Computed values

r²SCAN+rVV10 predicts that MnCoPt2 (space group I-4m2) has a calculated band gap of 0.00 eV.
hybrid DFT (HSE06) predicts that orthorhombic perovskite cesium strontium chloride has a calculated band gap of 6.76 eV.
LAK gives orthorhombic lanthanum bismuth aluminum oxide (La2BiAl3O9) (space group Cmmm, no. 65) a calculated band gap of 3.72 eV.
DFT (r2SCAN) gives L10 MnGa (space group P4/mmm, no. 123) a calculated band gap of 0.00 eV.
hybrid DFT (HSE06) predicts that tetragonal La2HgO2S2 (space group P4_2/nmc, no. 137) has a calculated band gap of 2.66 eV.
DFT-PBE predicts that AlB2-type scandium diboride (pressurized to 3 GPa) has a calculated band gap of 0.00 eV. In experiments on ScB2 (P6/mmm) at ambient pressure, the band gap is 0 eV (a metal, no gap).
DFT (r2SCAN) predicts that ZrOsH3 (space group Cmcm) has a calculated band gap of 0.00 eV.
hybrid DFT (HSE06) gives monoclinic thallium hafnium oxide (Tl2Hf2O5) (space group C2/m, no. 12) a calculated band gap of 3.13 eV.
hybrid DFT (HSE06) gives orthorhombic CsAcMgPoTe2 (space group Cmcm, no. 63) a calculated band gap of 2.79 eV.
DFT (r2SCAN) predicts that tetragonal sodium aluminum silicide (NaAlSi) (space group P4/nmm, no. 129) has a calculated band gap of 0.00 eV. Experimentally, NaAlSi (P4/nmm) has a band gap of 0 eV (a metal, no gap).
r²SCAN+D3(BJ) predicts that a sheet of monoclinic InGa5Se4S2 (space group Cm, no. 8) (1L) has a calculated band gap of 2.51 eV.
hybrid DFT (HSE06) predicts that RbIF (space group I4/mmm) has a calculated band gap of 2.34 eV.